Calculated properties

rhombohedral K2Ba(SO4)2 (R-3m) by r²SCAN => m_h (∥ ab) 8.0 m_0, effective mass of holes in the c direction 21 m_0
AlGaN2 (010) [wurtzite (10-10)]/PbSe (100) interface by r²SCAN+rVV10 with HSE06 band edges => E_v(AlGaN2) - E_v(PbSe) -1.72 eV
orthorhombic Ni4AlSi (Pmc21) by r²SCAN => heat of formation -0.53 eV per atom
orthorhombic antimony(III) selenide, Va_{Se}, 4c position, (x, y, z) = (0.24, 0.25, 0.23), growth chemical potentials minimizing the defect's E_form by r²SCAN+rVV10 with HSE06 band edges (remark: further charges may be stable; The perfect crystal gains by a distortion that a defect or a carrier set off in another calculation, so it is probably unstable at 0 K, and these numbers are for the undistorted form; From another starting structure this defect rearranged the whole cell, so a lower form exists, its energies are upper limits, and its levels may be wrong) => formation energy in the +2 charge state with the Fermi level at the valence band maximum 0.40 eV, formation energy in the +1 charge state with the Fermi level at the valence band maximum 0.54 eV, formation energy in the 0 charge state with the Fermi level at the valence band maximum 0.38 eV
CsMnAs (P4/nmm) by r²SCAN+rVV10 => As 4p PDOS per atom integrated over occupied states 4.6, centre of gravity of the occupied As 4p states with respect to the top of the valence band -2.14 eV
tetragonal Li2CdTiO4 (I-42m) by HSE => total magnetic moment per atom 0.00 μB/atom
V5Mo (Cmmm), (100) surface, 4.2 Å film by r²SCAN => workfunction 4.64 eV
β-trisilicon tetranitride, Pt_{Si} by DD-RSH-CAM => ZPL energy for hole capture by the -2 charge state 3.86 eV, d_FC (hole capture, initial charge state -2) 0.86 eV, average phonon energy for hole capture in charge state -2 78 meV, lower limit on the Huang–Rhys factor for hole capture by a center of charge -2 11.0, classical nonradiative hole-trapping barrier (defect charge -2 before capture) 2.64 eV, emission maximum assuming radiative hole capture by a center of charge -2 3.01 eV